DFT results

compound; space group; theory; result
monoclinic Y4ScSe7; No. 8; r2SCAN+rVV10; "energy above the ground-state hull 7 meV per atom; cohesive energy (E_coh) 5.51 eV/atom; total DOS at the Fermi energy 0.14 per eV per atom; γ_bare 4.1 mJ/(mol K²); ρ 5.31 g cm⁻³"
orthorhombic Fe3Pt; No. 71; DFT-r2SCAN; "energy above the ground-state hull 31 meV per atom; cohesive energy (E_coh) 5.09 eV/atom; total DOS at the Fermi energy 0.66 per eV per atom; γ_bare 6.24 mJ/(mol K²); ρ 11.66 g cm⁻³; ΔEf with SOC -0.173 eV/atom"
cubic Sc3MgO; No. 221; DFT-r2SCAN; "energy above the ground-state hull 0.0 meV per atom; cohesive energy (E_coh) 4.65 eV/atom; total DOS at the Fermi energy 0.52 per eV per atom; γ_bare 6.10 mJ/(mol K²); ρ 3.24 g cm⁻³"
monoclinic Sn4SiAs6; No. 9; r2SCAN+rVV10; "energy above the ground-state hull 99 meV per atom; cohesive energy (E_coh) 3.37 eV/atom; total DOS at the Fermi energy 0.06 per eV per atom; γ_bare 1.6 mJ/(mol K²); ρ 5.44 g cm⁻³; ΔEf with SOC 0.005 eV/atom"
monoclinic MgAg2Zn2Ga2; No. 12; DFT-r2SCAN; "energy above the ground-state hull 71 meV per atom; cohesive energy (E_coh) 2.32 eV/atom; total DOS at the Fermi energy 0.26 per eV per atom; γ_bare 4.27 mJ/(mol K²); ρ 7.24 g cm⁻³"
orthorhombic LaMg4Ni; No. 51; DFT-r2SCAN; "energy above the ground-state hull 17 meV per atom; cohesive energy (E_coh) 2.71 eV/atom; total DOS at the Fermi energy 0.68 per eV per atom; γ_bare 9.60 mJ/(mol K²); ρ 3.58 g cm⁻³"
cubic Ca4MgB3N6; No. 229; DFT-r2SCAN; "energy above the ground-state hull 33 meV per atom; cohesive energy (E_coh) 5.35 eV/atom; total DOS at the Fermi energy 0.57 per eV per atom; γ_bare 18.8 mJ/(mol K²); ρ 2.78 g cm⁻³"
tetragonal CaPdZnGe2; No. 119; DFT-r2SCAN; "energy above the ground-state hull 0.0 meV per atom; cohesive energy (E_coh) 3.67 eV/atom; total DOS at the Fermi energy 0.29 per eV per atom; γ_bare 3.35 mJ/(mol K²); ρ 6.38 g cm⁻³"
monoclinic Cs2Au3H6; No. 12; DFT-r2SCAN; "energy above the ground-state hull 48 meV per atom; cohesive energy (E_coh) 2.52 eV/atom; total DOS at the Fermi energy 0.04 per eV per atom; γ_bare 1.1 mJ/(mol K²); ρ 6.19 g cm⁻³; ΔEf with SOC -0.195 eV/atom"
tetragonal CaIn2Sn; No. 123; DFT-r2SCAN; "energy above the ground-state hull 39 meV per atom; cohesive energy (E_coh) 2.94 eV/atom; total DOS at the Fermi energy 0.44 per eV per atom; γ_bare 4.12 mJ/(mol K²); ρ 6.19 g cm⁻³; ΔEf with SOC -0.408 eV/atom"
tetragonal Ta5Ge3; No. 140; DFT-r2SCAN; "energy above the ground-state hull 0.0 meV per atom; cohesive energy (E_coh) 6.85 eV/atom; total DOS at the Fermi energy 0.38 per eV per atom; γ_bare 7.12 mJ/(mol K²); ρ 14.12 g cm⁻³; ΔEf with SOC -0.428 eV/atom"
trigonal Pd7Cu4Zn; No. 164; DFT-r2SCAN; "energy above the ground-state hull 40 meV per atom; cohesive energy (E_coh) 3.99 eV/atom; total DOS at the Fermi energy 0.38 per eV per atom; γ_bare 10.8 mJ/(mol K²); ρ 10.76 g cm⁻³"